YMoO₃ (yttrium molybdenum oxide) in Pnma, temperature: 300 by Boltzmann equation in PBEsol (remark: without scattering by spins) => mean lattice thermal conductivity at 300 K by the Boltzmann equation in PBEsol 2.60 W/(m K), lattice thermal conductivity in its worst direction at 300 K by the Boltzmann equation in PBEsol 2.00 W/(m K), ratio of the best direction's lattice thermal conductivity to the worst's at 300 K by the Boltzmann equation in PBEsol 1.58